DFT results

ErTlS2 (space group R-3m) was studied in PBEsol, with HSE06's band energies, where its acoustic phonon contribution to electron resistivity (to the nearest 5%) equals 15 %, its electron momentum scattering time equals 8 fs, its electron mobility μe along the most favorable axis, from full electron–phonon matrix elements equals 20 cm² V⁻¹ s⁻¹, its abs(S) at ne = 10¹⁸ cm⁻³ (same model) equals 530 uV/K, its DOS effective mass m*d of electrons with HSE06 band energies equals 1.84 m_0 and its in-plane (basal) mobility of electrons in a uniaxial crystal equals 16 cm² V⁻¹ s⁻¹.